Crystal & Symmetry & System & Theory & Surface energy σ [J/m²] \\
\hline
Mg2TiO4 & C2/m & (100) surface & r2SCAN meta-GGA & 0.9 \\